First-principles data

Formula; Space group; Case; Functional; Lattice thermal conductivity κL of an individual 100 nm crystallite along the a axis [W m-1 K-1]; Lattice contribution to the thermal conductivity along b within one grain of size 100 nm [W m-1 K-1]; Phonon thermal conductivity in the c direction inside one 100 nm grain [W m-1 K-1]
Na14Mn2O9; P-3; at 300 K; r²SCAN+U; 3.0; 3.0; 2.9